β-MoB2 was studied in PBEsol+DMFT, where its electronic heat capacity coefficient γ equals 2.409 mJ/(mol K²). When MoB2 (phase not stated) is measured, the Sommerfeld coefficient is 3.39 mJ/(mol K²).
Within PBEsol+DMFT, tetragonal La2FeGaC [P4/mmm, tetragonal] (with the lattice vectors of Sc2FeGaC) is found to have an electronic heat capacity coefficient γ of 10.575 mJ/(mol K²).
rhombohedral Co3Ni [R-3m, rhombohedral] was studied in PBEsol+DMFT, where its electronic heat capacity coefficient γ equals 54.52 mJ/(mol K²).
hexagonal Rh4Co5Ni [P-6m2, hexagonal] was studied in PBEsol+DMFT, where its electronic heat capacity coefficient γ equals 138.6 mJ/(mol K²).
monoclinic FeV2S6 [C2/m, monoclinic] was studied in PBEsol+DMFT, where its electronic heat capacity coefficient γ equals 9.351 mJ/(mol K²).
Within PBEsol+DMFT, β-MoB [Cmcm] is found to have an electronic heat capacity coefficient γ of 2.314 mJ/(mol K²). In experiments on MoB (phase not stated), the Sommerfeld coefficient is 2.32 mJ/(mol K²).
Within PBEsol+DMFT, rhombohedral RuCo3 [R-3m, rhombohedral] is found to have an electronic heat capacity coefficient γ of 47.36 mJ/(mol K²).
A15 Mo3Al [Pm-3n, cubic] ((111)-plane biaxial strain: +0.75%) was studied in PBEsol+DMFT, where its electronic heat capacity coefficient γ equals 4.628 mJ/(mol K²).
rhombohedral Zr2OsCo [R-3m, rhombohedral] was studied in PBEsol+DMFT (remark: not the ground state), where its electronic heat capacity coefficient γ equals 21.216 mJ/(mol K²).
Within PBEsol+DMFT, a hexagonal La2Rh3Ge(10-10) slab [P6_3/mmc, hexagonal] (t_film = 9.7 Å) is found to have an electronic heat capacity coefficient γ of 11.466 mJ/(mol K²).
rhombohedral Sc2Ru3Co [R-3m, rhombohedral] (uniaxial strain ∥ [0001]: +2%, transverse dimensions constant) was studied in PBEsol+DMFT, where its electronic heat capacity coefficient γ equals 16.470 mJ/(mol K²).
Within PBEsol+DMFT, monoclinic Pd4CuGa [C2/m, monoclinic] is found to have an electronic heat capacity coefficient γ of 4.302 mJ/(mol K²).